## Cr4FeAl2O (P-3m1)
PBEsol+DMFT results
coefficient of the T-linear term in the electronic heat capacity: 46.920 mJ/(mol K²)

## VZnCd2Pb3 (C2/m), with the lattice vectors of VZnCd2Ga3
PBEsol+DMFT results
coefficient of the T-linear term in the electronic heat capacity: 27.923 mJ/(mol K²)